HgSbAs (space group P3m1) by MS0 → unit-cell volume 74.27 Å³, number of atoms in the cell 3